Tl2HgCl2F2 [I4/mmm] / r2SCAN+rVV10 / energy separation ΔE to the next valence band: 0.13 eV
HfMgSc$_4$ [P4/mmm] / DFT-r2SCAN / compression modulus: 60 GPa